The V_Se defect in magnesium tin selenide (Mg4SnSe6) in Cc (4a (0.12, 0.27, 0.29), allowed μ_i giving the lowest defect ΔH_f) was studied in r²SCAN+rVV10 with HSE06 band edges (remark: further charges may be stable), where its defect formation energy at the valence band maximum (q = +2) equals -0.48 eV, its defect formation energy at the valence band maximum (q = +1) equals 0.20 eV and its defect formation energy at the valence band maximum (q = 0) equals 0.82 eV. Within r²SCAN with HSE06 band edges, interstitial H in CoSbS3 in Pnma (in the growth that favours it most) is found to have a defect formation energy at the valence band maximum (q = +1) of 0.41 eV and a defect formation energy at the valence band maximum (q = 0) of 1.33 eV. Within r²SCAN with HSE06 band edges, the Ti_Si defect in γ-Si3N4 in Fd-3m (8a (0.12, 0.12, 0.12), allowed μ_i giving the lowest defect ΔH_f) is found to have a defect formation energy at the valence band maximum (q = +2) of 2.30 eV, a defect formation energy at the valence band maximum (q = 0) of 1.95 eV, a defect formation energy at the valence band maximum (q = -1) of 6.26 eV and a defect formation energy at the valence band maximum (q = -2) of 11.80 eV. Within r²SCAN with HSE06 band edges, the O_Sb defect in lithium samarium antimonide (Li3SmSb2) in P-3m1 (in the growth regime where the defect forms most readily) is found to have a defect formation energy at the valence band maximum (q = +1) of 1.80 eV and a defect formation energy at the valence band maximum (q = 0) of 1.87 eV. Within r²SCAN with HSE06 band edges, the Sn_In defect in copper magnesium indium sulfide (CuMg2InS4) in I-42m (in the growth regime where the defect forms most readily) is found to have a defect formation energy at the valence band maximum (q = +1) of -0.76 eV, a defect formation energy at the valence band maximum (q = 0) of 0.89 eV and a defect formation energy at the valence band maximum (q = -1) of 2.94 eV. The Ge_Lu defect in Lu6Ge4O17 in P2/c (Wyckoff position 4g (0.33, 0.41, 0.69), chemical potential limit giving the lowest defect formation energy) was studied in r²SCAN with HSE06 band edges (remark: further charges may be stable), where its defect formation energy at the valence band maximum (q = +1) equals -1.33 eV, its defect formation energy at the valence band maximum (q = 0) equals 2.47 eV and its defect formation energy at the valence band maximum (q = -1) equals 5.75 eV. Within r²SCAN with HSE06 band edges, Cl on O's site in ZnO2 in Pa-3 (in equilibrium with the phases into which the crystal would decompose) is found to have a defect formation energy at the valence band maximum (q = +1) of 2.10 eV, a defect formation energy at the valence band maximum (q = 0) of 2.92 eV and a defect formation energy at the valence band maximum (q = -1) of 4.45 eV. Within r²SCAN+rVV10 with HSE06 band edges, the Li_Mg defect in copper magnesium tin telluride (Cu2MgSnTe4) in I-42m (in the growth regime where the defect forms most readily) is found to have a defect formation energy at the valence band maximum (q = 0) of 0.43 eV and a defect formation energy at the valence band maximum (q = -1) of 0.49 eV.